Simulation summary

Formula  Space group  Case  Method  Remark  Result
Ba₃SrMg₄F₁₆  Cm, No. 8  -  r²SCAN  -  elastic constant (C46) -11.1 GPa
BaAg₈As₄  I4/m, No. 87  -  r²SCAN  -  interband ε2 (0.5 eV) 35; interband ε2 (0.75 eV) 14; interband ε2 (1 eV) 13; interband ε2 (1.25 eV) 8.2; interband ε2 (1.5 eV) 15; interband ε2 (2 eV) 14
Ge₃₄As₂₉Se₃₇ glass (at.%)  -  -  r²SCAN+rVV10  a learned potential made the glass  electronic dielectric constant 11.1; static dielectric constant 15.9
Ca₃Mo₂O₇  I4/mmm, No. 139  in the Ca₃Mn₂O₇ lattice  r²SCAN+rVV10  -  density of states within about 0.4 eV of the Fermi level 0.329 states/eV per atom
CsTlK₂I₄  P2/m, No. 10  -  SevenNet-l3i5 (machine-learned potential)  -  lowest optical phonon at the zone centre (negative if imaginary) 12.72 cm⁻¹
Bi₂NiPtO₆  R3, No. 146  -  r²SCAN+U  -  distance to the next valence band of its spin 0.05 eV
La₃GaO₆  Cmc2₁, No. 36  Ga self-interstitial (Gaᵢ)  r²SCAN with HSE06 band edges  further charges may be stable  transition level above valence band (+3/+1) 2.95 eV; transition level below conduction band (+3/+1) 2.53 eV; transition level above valence band (+1/-2) 4.09 eV; transition level below conduction band (+1/-2) 1.39 eV
BaMgS₂  Pmmn, No. 59  negative charge carriers (e⁻)  HSE06+SOC  -  highest power factor over relaxation time (with a coefficient of at least 100 microvolt per K, 600 K) 8.9 ×10¹⁰ W/(m K² s); highest power factor over relaxation time (with a coefficient of at least 100 microvolt per K, 900 K) 17 ×10¹⁰ W/(m K² s)
SrCu2Zn10  Fmmm  -  r²SCAN  -  states at the Fermi level 0.37 per eV per atom
YTi₂Ga₄  I4/mmm, No. 139  -  r²SCAN  -  mean spins with what they induce (Ti) 0.91 μB
Zr₂Al₃Ge  Pmm2, No. 25  -  PBEsol  -  lowest optical phonon at the zone centre (negative if imaginary) 93.38 cm⁻¹
LuIr₄B₄  P2/c, No. 13  (001) surface plane  r²SCAN  -  adsorption energy of whole CH4 in r2SCAN -0.36 eV
AgVWO₆  P-31c, No. 163  -  HSE06  -  theoretical band gap 1.5 eV
MgAgGa2  I4/mmm  -  r²SCAN  -  field gradient Vzz (Mg) 0.11 ×10²¹ V/m²; field gradient's asymmetry (Mg) 0.00; quadrupole coupling size (Mg) 0.549 MHz; highest NQR line (Mg) 0.165 MHz
ZrPt₂Au  I4/mmm, No. 139  -  r²SCAN  -  interband ε2 (0.5 eV) 0.33; interband ε2 (0.75 eV) 0.49; interband ε2 (1 eV) 2.6; interband ε2 (1.25 eV) 12; interband ε2 (1.5 eV) 23; interband ε2 (2 eV) 23
BaAg₂AlSe₄  I222, No. 23  -  r²SCAN+SOC  -  density of states within about 0.2 eV of the Fermi level 0.355 states/eV per atom
RaNbO₃  Cmcm, No. 63  spin-restricted  r²SCAN+rVV10  -  density 8.48 g/cm³; cohesive energy 6.45 eV/atom; states at Fermi level 0.25 per eV per atom
PdCoO2 on SiGe(001)  -  -  r²SCAN  -  interface energy -3.91 J/m²
sodium hydrogen cyanamide (NaCN₂H)  Pbcm, No. 57  -  r²SCAN+rVV10  -  formation energy -0.4 eV/atom
Mg₂FeSbO₆  R3, No. 146  -  r²SCAN+U and HSE06  signs depend on the cell's orientation  piezoelectric strain coefficient (d11) 0.0 pC/N; piezoelectric strain coefficient (d14) 0.5 pC/N; piezoelectric strain coefficient (d15) 4.5 pC/N; piezoelectric strain coefficient (d22) 1.5 pC/N; piezoelectric strain coefficient (d31) -0.8 pC/N; piezoelectric strain coefficient (d33) 2.2 pC/N
TiGeO₄  Pmc2₁, No. 26  neutral Ti monovacancy (V_{Ti}), 24-atom supercell, referenced to the pure elements  LDA  doubtful: it includes the strain energy of another functional's geometry  formation energy 13.7 eV
ZrPt₂In₇  I4/mmm, No. 139  -  r²SCAN  -  interband ε2 (0.5 eV) 46; interband ε2 (0.75 eV) 28; interband ε2 (1 eV) 20; interband ε2 (1.25 eV) 24; interband ε2 (1.5 eV) 25; interband ε2 (2 eV) 27
Y₂ZrGeTe₆  R-3m, No. 166  -  r²SCAN+rVV10  -  net magnetic moment 0.0 μB/atom
W2MoS5Se  Cm  -  r²SCAN+D3(BJ)  -  lowest optical phonon at the zone centre (negative if imaginary) 112.4 cm⁻¹
ZrSn₇O₁₆  P1, No. 1  -  r²SCAN  -  mean electronic relative permittivity 4.821; long-wavelength refractive index (mean over directions) 2.196
Sr₂CaTe₃  Immm, No. 71  -  r²SCAN+rVV10  -  bulk over shear modulus 1.57; longitudinal sound speed 3.88 km/s; transverse sound speed 2.28 km/s; mean sound speed 2.53 km/s; Debye temperature 229 K; minimum lattice thermal conductivity 0.44 W/(m K)
monoclinic nitrogen dioxide  -  pressurized to 2 GPa  PET-MAD-S 1.6+D3(BJ) (machine-learned potential)  -  lowest optical phonon at the zone centre (negative if imaginary) 68.27 cm⁻¹
Co₂Rh₅Pt₂  C2/m, No. 12  -  r²SCAN  -  magnetisation 0.74 T; spin polarisation at Fermi level -8 %
Sc₃TaO₇  C222₁, No. 20  negative charge carriers (e⁻)  r²SCAN+SOC  -  Seebeck coefficient at 600 K (doping 1e+18 per cm³) -735 μV/K; Seebeck coefficient at 600 K (doping 1e+19 per cm³) -537 μV/K; Seebeck coefficient at 600 K (doping 1e+20 per cm³) -342 μV/K; Seebeck coefficient at 600 K (doping 1e+21 per cm³) -164 μV/K
Pb3O4  P42/mbc  holes  r²SCAN+SOC  -  Seebeck coefficient at 600 K (doping 1e+18 per cm³) 728 μV/K; Seebeck coefficient at 600 K (doping 1e+19 per cm³) 530 μV/K; Seebeck coefficient at 600 K (doping 1e+20 per cm³) 332 μV/K; Seebeck coefficient at 600 K (doping 1e+21 per cm³) 139 μV/K
Ba₃Ag₂Al₇  R-3m, No. 166  -  r²SCAN  -  unscreened plasma energy of free electrons 4.20 eV; least unscreened plasma energy over polarisations 3.97 eV; lowest plasmon 11.05 eV; plasmonic quality −ε1/ε2 at 633 nm 0.23; sunlight absorbed by an opaque piece 37 %; daylight through a 10 nm film 22 %
C₈H₆N₂O  P2₁/c, No. 14  -  HSE06  -  theoretical least direct gap 4.24 eV; theoretical band gap with spin-orbit coupling 3.98 eV